Computed values

Calculations on LaZrCu10 (Pmmm) with r²SCAN yield a colour CIELAB (L*) of 79, a colour CIELAB (a*) of 3, a colour CIELAB (b*) of 5 and a colour CIELAB (C*) of 6.